Calculated properties

Q: What does r2SCAN give for F₆LiPa (R-3)?
A: The distance to the next conduction band is 0.50 eV, the hole mass is 2.9 m_e, the hole density of states mass is 8.2 m_e, the effective density of valence states at 300 K is 5.9e+20 per cm³ and the distance to the next valence band is 0.11 eV.

Q: What does r2SCAN give for B₃CuNb₅ (Cmcm)?
A: The energy of formation is -0.54 eV per atom.

Q: What does r2SCAN give for InOTiZr₂ (P4/mmm)?
A: The electrons per atom (filled shells, In 5p) is 2.5, the band centre from the Fermi level (filled shells, In 5p) is -2.63 eV, the electrons per atom (filled shells, O 2p) is 4.8 and the band centre from the Fermi level (filled shells, O 2p) is -7.52 eV.

Task: estimate the r2SCAN+D3(BJ) result for SSeZr (P3m1).
Answer: density 4.645 g/cm³, mean distance to the nearest neighbour 2.619 Å, lattice constant a 3.727 Å, lattice constant c 18.03 Å and mean distance from the Zr site to its 6 nearest neighbours 2.626 Å